First-principles data

AgV<sub>4</sub>S<sub>8</sub> in I-4m2, (001)-oriented surface, film thickness 14.4 Å
functional: HSE06 hybrid DFT
remark: doubtful: it includes the strain energy of another functional's geometry
surface energy: -1.15 J m-2

AlLuB<sub>2</sub>O<sub>6</sub> in R-3, under biaxial strain of +2.4% in the (0001) plane
functional: DFT (PBEsol)
median energy of optical excitations: 10.93 eV
elastic strain energy: 13.22 meV per atom
avg. in-plane stress (+ = tension): 9.462 GPa

SrGa4Se7 in Pmn21
functional: r2SCAN + spin-orbit coupling
VB spin splitting: 0.00 meV
valence-band spin-splitting strength α<sub>v</sub>: 0.07 eV Å
CB spin splitting: 0.00 meV
conduction-band spin-splitting constant α: 0.05 eV Å

Ti<sub>3</sub>O<sub>2</sub> in R-3c, (10-11)-oriented surface, Ti termination above O, Ti and O
functional: r2SCAN meta-GGA
surface energy: 1.89 J m-2

La2Ni4Ge3Sb in P-4m2
functional: r2SCAN meta-GGA
electronic density of states at the Fermi level N(E<sub>F</sub>): 0.59 per eV per atom

ZnMgSrBa in P4mm
functional: r2SCAN meta-GGA
energy width ΔE of the hyperbolic window: 0.00 eV
avg. Im ε<sub>inter</sub> for λ from 800 to 2500 nm: 32

Ag<sub>2</sub>Sb in C2/m
functional: r2SCAN meta-GGA
ε″ (interband, 3 eV): 15
ε″ (interband, 5 eV): 4.7

Ni<sub>2</sub>LuMgP<sub>2</sub> in P-3m1
functional: PBEsol+U
electronic density of states near the Fermi level (within about 0.2 eV): 0.436 states/eV per atom

In<sub>3</sub>Cu<sub>2</sub>Ti<sub>3</sub> in P-62m
functional: r2SCAN meta-GGA
magnetization M: 0.12 μB/atom

Pt<sub>4</sub>Mg<sub>3</sub>Si<sub>2</sub> in C2/m
functional: r2SCAN meta-GGA
N_5d(E<sub>F</sub>) of Pt in states/(eV·Pt atom): 0.19
N_3p(E<sub>F</sub>) of Si in states/(eV·Si atom): 0.33

As$_{2}$GdK$_{2}$O$_{8}$Rb in P$\bar{3}$m1, No. 164
functional: r2SCAN meta-GGA
hole effective mass m<sub>h</sub>* in the (001) plane: 6.0 m0
c-axis hole effective mass: 4.3 m0

InAg<sub>2</sub>KCl<sub>6</sub> in R3
functional: r2SCAN+rVV10
formation energy from the elements: -1.30 eV/atom